Computed values

DFT (r2SCAN) run on tetragonal YHf4Ru5 (space group P4/mmm) finished: energy above hull = 0.0 meV/atom, cohesive energy = 6.88 eV/atom, states at Fermi level = 0.22 per eV per atom, unenhanced Sommerfeld coefficient = 5.3 mJ/(mol K²), density = 12.49 g/cm³, formation energy with spin-orbit coupling = -0.777 eV/atom
DFT (r2SCAN) run on Ba2PdCmO6 (space group Fm-3m) finished: energy above hull = 9 meV/atom, cohesive energy = 5.25 eV/atom, states at Fermi level = 0.27 per eV per atom, unenhanced Sommerfeld coefficient = 0.77 ×10⁻⁴ k_B/K per atom, density = 8.17 g/cm³, net moment = 6 μB per formula unit
DFT (r2SCAN) run on tetragonal CaPd4P3 (space group P4/mmm) finished: energy above hull = 39 meV/atom, cohesive energy = 4.32 eV/atom, states at Fermi level = 0.50 per eV per atom, unenhanced Sommerfeld coefficient = 9.36 mJ/(mol K²), density = 7.18 g/cm³
PBEsol+DMFT run on tetragonal Nb10FeCo (space group I4/mmm) finished: electronic heat capacity coefficient γ = 35.81 mJ/(mol K²)
DFT (r2SCAN) run on LaNiPdSi2 (space group I-4m2) finished: energy above hull = 32 meV/atom, cohesive energy = 5.24 eV/atom, states at Fermi level = 0.61 per eV per atom, unenhanced Sommerfeld coefficient = 7.15 mJ/(mol K²), density = 6.90 g/cm³
DFT (r2SCAN) run on chalcopyrite CuGaTe2 finished: mean linear thermal expansion coefficient at 300 K = 9.593 10⁻⁶/K, mean Grüneisen parameter at 300 K = 1.078, heat capacity at constant pressure at 300 K = 96.88 J/(mol K), entropy at 298.15 K = 160.56 J/(mol K) [experimental value: linear thermal expansion coefficient 6.9 10⁻⁶/K]
DFT (r2SCAN) run on MnNi2Al4 (space group R-3m) finished: energy above hull = 19 meV/atom, cohesive energy = 4.37 eV/atom, states at Fermi level = 0.30 per eV per atom, unenhanced Sommerfeld coefficient = 4.90 mJ/(mol K²), density = 4.91 g/cm³
DFT (r2SCAN) run on LuAgSn (space group P-62m) finished: energy above hull = 15 meV/atom, cohesive energy = 4.02 eV/atom, states at Fermi level = 0.13 per eV per atom, unenhanced Sommerfeld coefficient = 0.90 mJ/(mol K²), density = 9.87 g/cm³, formation energy with spin-orbit coupling = -0.533 eV/atom
PBEsol+DMFT run on tetragonal TaMnRu6 (space group P4/mmm) finished: electronic heat capacity coefficient γ = 36.120 mJ/(mol K²)
harmonic phonons (r2SCAN, with PBEsol+U's Born charges) run on hexagonal Tl3MnO4 (space group P63) finished: vibrational entropy at 298 K by r2SCAN = 296.0 J/(mol K), harmonic heat capacity at 298 K by r2SCAN = 168.0 J/(mol K), highest phonon at Γ without the LO shift by r2SCAN = 794 cm⁻¹, most imaginary phonon (negative, or 0 if there is none) by r2SCAN = 0 cm⁻¹, lowest optical phonon at Γ (negative if imaginary) by r2SCAN = 33 cm⁻¹, mean phonon frequency by r2SCAN = 248 cm⁻¹
DFT (r2SCAN) run on orthorhombic Y2Cu5Zn5 (space group Pmmm) finished: energy above hull = 42 meV/atom, cohesive energy = 3.20 eV/atom, states at Fermi level = 0.49 per eV per atom, unenhanced Sommerfeld coefficient = 13.8 mJ/(mol K²), density = 7.33 g/cm³
PBEsol+DMFT at 600 K with a fixed double counting, paramagnetic run on AlB2-type TiB2 (space group P6/mmm) finished: paramagnet's gap by DMFT = 0.0 eV, mass enhancement by DMFT = 1.10, electronic heat capacity coefficient γ by DMFT, per formula unit = 1.1 mJ/(mol K²), largest instantaneous local moment along one axis by DMFT = 1.56 μB, paramagnet's largest lasting local moment along one axis by DMFT = 0.00 μB [experimental value: band gap 0 eV (a metal, no gap), Sommerfeld coefficient 1.401 mJ/(mol K²)]
DFT (r2SCAN) run on tetragonal CaPtAuAl2 (space group I4mm) finished: energy above hull = 40 meV/atom, cohesive energy = 4.57 eV/atom, states at Fermi level = 0.46 per eV per atom, unenhanced Sommerfeld coefficient = 5.35 mJ/(mol K²), density = 8.27 g/cm³, formation energy with spin-orbit coupling = -0.906 eV/atom
PBEsol+DMFT run on orthorhombic VTa2NbC4 (space group Pmmm) finished: electronic heat capacity coefficient γ = 8.696 mJ/(mol K²)
DFT (r2SCAN) run on rhombohedral La2NSe (space group R-3m) finished: energy above hull = 16 meV/atom, cohesive energy = 5.68 eV/atom, states at Fermi level = 0.45 per eV per atom, unenhanced Sommerfeld coefficient = 4.24 mJ/(mol K²), density = 6.67 g/cm³
PBEsol+DMFT run on hexagonal NbCo2 (space group P63/mmc), ε_biax = +1.6% in the (0001) plane finished: electronic heat capacity coefficient γ = 18.291 mJ/(mol K²) [experimental value: unstrained NbCo2 (MgCu2 type, Fd-3m): Sommerfeld coefficient 18.9 mJ/(mol K²)]
DFT (r2SCAN) run on hexagonal Zr5Al3 (space group P63/mcm) finished: energy above hull = 61 meV/atom, cohesive energy = 5.29 eV/atom, states at Fermi level = 0.97 per eV per atom, unenhanced Sommerfeld coefficient = 18.32 mJ/(mol K²), density = 5.35 g/cm³ [experimental value: Zr5Al3 (phase not stated): density 5.392 g/cm³ (X-ray density)]
DFT (PBEsol) run on Ti2ZrN3 (space group I4/mmm) finished: lowest optical phonon at the zone centre (negative if imaginary) = 188.2 cm⁻¹, mean linear thermal expansion coefficient at 300 K = 6.794 10⁻⁶/K, mean Grüneisen parameter at 300 K = 1.808, heat capacity at constant pressure at 300 K = 116.58 J/(mol K), entropy at 298.15 K = 104.46 J/(mol K)
DFT (r2SCAN) run on hexagonal Hf5Al3C (space group P63/mcm) finished: energy above hull = 71 meV/atom, cohesive energy = 6.10 eV/atom, states at Fermi level = 0.67 per eV per atom, unenhanced Sommerfeld coefficient = 14.13 mJ/(mol K²), density = 10.09 g/cm³, formation energy with spin-orbit coupling = -0.526 eV/atom
DFT (r2SCAN) run on tetragonal VFe2Ir (space group P4/mmm) finished: energy above hull = 76 meV/atom, cohesive energy = 5.51 eV/atom, states at Fermi level = 0.67 per eV per atom, unenhanced Sommerfeld coefficient = 6.28 mJ/(mol K²), density = 11.47 g/cm³, formation energy with spin-orbit coupling = -0.232 eV/atom
DFT (r2SCAN) run on Ta3Pt5 (space group P4/mmm) finished: energy above hull = 64 meV/atom, cohesive energy = 7.26 eV/atom, states at Fermi level = 0.60 per eV per atom, unenhanced Sommerfeld coefficient = 11.28 mJ/(mol K²), density = 19.25 g/cm³, formation energy with spin-orbit coupling = -0.712 eV/atom
PBEsol+DMFT run on trigonal ordered Ba0.5Sr0.5RhO3 (space group P3m1), +3.6% (0001) biaxial strain, out-of-plane dimension fixed finished: electronic heat capacity coefficient γ = 11.550 mJ/(mol K²)
PBEsol+DMFT run on rhombohedral Co3Pt2Al3 (space group R-3m) finished: electronic heat capacity coefficient γ = 148.80 mJ/(mol K²)
DFT (r2SCAN) run on chalcopyrite ZnSnN2 finished: isochoric heat capacity (50 K) = 14.0 J/(mol K), isochoric heat capacity (100 K) = 34.4 J/(mol K), isochoric heat capacity (200 K) = 60.0 J/(mol K), isochoric heat capacity (298 K) = 75.6 J/(mol K), isochoric heat capacity (600 K) = 92.4 J/(mol K), isochoric heat capacity (1000 K) = 96.8 J/(mol K)
r2SCAN+rVV10 run on HgIn2Cl2 (space group P21/m) finished: energy above hull = 57 meV/atom, cohesive energy = 2.49 eV/atom, states at Fermi level = 0.14 per eV per atom, unenhanced Sommerfeld coefficient = 1.60 mJ/(mol K²), density = 5.94 g/cm³, formation energy with spin-orbit coupling = -0.748 eV/atom
PBEsol+DMFT run on LiRuO3 (space group Pnma), (001) surface, 7.5 Å film finished: electronic heat capacity coefficient γ = 5.460 mJ/(mol K²)
r2SCAN+rVV10 run on amorphous silicon aluminum zirconium oxide (Al/(Si+Al+Zr) = 0.29, Zr/(Si+Al+Zr) = 0.21) (remark: a learned potential made the glass) finished: vibrational entropy at 300 K = 1.82 k_B per atom, zero-point energy = 93.1 meV/atom
DFT (r2SCAN) run on MgCu8In3 (space group R3m) finished: energy above hull = 5 meV/atom, cohesive energy = 3.41 eV/atom, states at Fermi level = 0.33 per eV per atom, unenhanced Sommerfeld coefficient = 9.4 mJ/(mol K²), density = 8.42 g/cm³
DFT (r2SCAN) run on hexagonal Ru2B3 (space group P63/mmc) finished: isochoric heat capacity (50 K) = 5.0 J/(mol K), isochoric heat capacity (100 K) = 23.5 J/(mol K), isochoric heat capacity (200 K) = 59.5 J/(mol K), isochoric heat capacity (298 K) = 83.5 J/(mol K), isochoric heat capacity (600 K) = 111.5 J/(mol K), isochoric heat capacity (1000 K) = 119.5 J/(mol K)
r2SCAN+rVV10 run on PaS2I (space group Pmmn) finished: isochoric heat capacity (50 K) = 34.4 J/(mol K), isochoric heat capacity (100 K) = 62.4 J/(mol K), isochoric heat capacity (200 K) = 86.4 J/(mol K), isochoric heat capacity (298 K) = 93.2 J/(mol K), isochoric heat capacity (600 K) = 98.0 J/(mol K), isochoric heat capacity (1000 K) = 99.2 J/(mol K)
DFT (r2SCAN) run on monoclinic Sr2Cu(OH)6 (space group P21/c) finished: isochoric heat capacity (50 K) = 40 J/(mol K), isochoric heat capacity (100 K) = 104 J/(mol K), isochoric heat capacity (200 K) = 182 J/(mol K), isochoric heat capacity (298 K) = 225 J/(mol K), isochoric heat capacity (600 K) = 286 J/(mol K), isochoric heat capacity (1000 K) = 316 J/(mol K)
a learned potential, harmonic, on a structure that the potential relaxed and DFT didn't run on monoclinic Nb5TcNi2B6 (space group Cm), element: Tc finished: ratio of the lowest phonon gap's upper edge to its lower (1 if there is no gap) by a learned potential = 1.31, zero-point energy by a learned potential = 67.1 meV per atom, vibrational entropy at 298 K by a learned potential = 245 J/(mol K), mean frequency of Tc's vibrations by a learned potential = 190 cm⁻¹, root-mean-square displacement of Tc along one axis at 298 K by a learned potential = 0.052 Å